At the CHGNet 0.3.0 (machine-learned potential) level, K2WAuF6 (space group Fm-3m) shows a cell volume V (40 atoms) of 921.4 Å³. According to GFN1-xTB (tight binding), In3AlN4 (space group R3m) has a cell volume V (hexagonal axes, 24 atoms) of 386.3 Å³. At the r2SCAN meta-GGA level, Ga2AlPAs2 (space group I-4m2) shows a cell volume V of 263.1 Å³, a number of formula units Z of 2 and a volume per atom of 21.93 Å³. According to DFT (PBEsol), InAlPAs (space group P3m1) has a cell volume V (4 atoms) of 96.44 Å³ and a volume per atom of 24.11 Å³. At the rigid-ion Morse (force field) level, Ba2Sc2O5 (space group C2/m) shows a cell volume V (18 atoms) of 300.7 Å³. According to r2SCAN meta-GGA, GaSiIO6 (space group P312) has a cell volume V of 90.09 Å³, a number of atoms in the cell of 9 and a volume per atom of 10.01 Å³. At the HSE06 hybrid DFT level, Mg3Ru2Ag (space group P4/mmm) shows a cell volume V of 98.27 Å³ and a number of atoms in the cell of 6. At the OFR2 level, ZrGeSb (space group P4/nmm) shows a cell volume V (6 atoms) of 124.6 Å³. At the r2SCAN meta-GGA level, La2UO6 (space group C2/m) shows a cell volume V (Z = 2) of 256.3 Å³. According to r2SCAN meta-GGA, Li7Sr8Mg3Ga8Al14N31 (space group P1) has a cell volume V (71 atoms) of 854.8 Å³. According to PBE+D3(BJ), InSb3Se3Te3 (space group Cm) has a cell volume V of 584.8 Å³, a number of atoms in the cell of 20 and a volume per atom of 29.24 Å³. At the r2SCAN meta-GGA level, Sc2FeIr5B2 (space group P4/mbm) shows a cell volume V of 265.6 Å³ and a number of formula units Z of 2. At the DFT (PBEsol) level, CaLa2HfZn4 (space group R-3m) shows a cell volume V (hexagonal axes, 24 atoms) of 542.6 Å³. According to HSE06 hybrid DFT, Li2CaSn (space group P63mc) has a cell volume V of 196.8 Å³ and a number of atoms in the cell of 8. At the PET-OMat-S (machine-learned potential) level, Rb2LiRhH6 (space group P-3m1) shows a cell volume V (10 atoms) of 157.3 Å³. At the r2SCAN meta-GGA level, Fe9Al2B9 (space group Cmcm) shows a cell volume V (Z = 4) of 689.6 Å³ and a volume per atom of 8.620 Å³. At the r2SCAN meta-GGA level, ordered Si0.5Ge0.5 (space group R-3m) shows a cell volume V (hexagonal axes, 24 atoms) of 513.9 Å³. According to r2SCAN meta-GGA, LiPt2Ge (space group Fm-3m) has a cell volume V of 221.4 Å³ and a number of atoms in the cell of 16. At the PET-OMAD-S (machine-learned potential) level, YSc3As4 (space group R-3m) shows a cell volume V (hexagonal axes, Z = 3) of 498.9 Å³ and a volume per atom of 20.79 Å³. At the r2SCAN meta-GGA level, BaAl4O7 (space group P63/m) shows a cell volume V (24 atoms) of 277.8 Å³. At the r2SCAN meta-GGA level, CoCu21Ge3 (space group Cmcm) shows a cell volume V (Z = 4) of 1183 Å³. According to r2SCAN meta-GGA, CaZnAl (space group Pnma) has a cell volume V of 257.0 Å³ and a number of atoms in the cell of 12. According to rev-vdW-DF2, Ti2VAlC2 (space group P63mc) has a cell volume V (12 atoms) of 143.8 Å³. At the MS1 level, Rb2CaThO4 (space group P2/m) shows a cell volume V (8 atoms) of 149.9 Å³.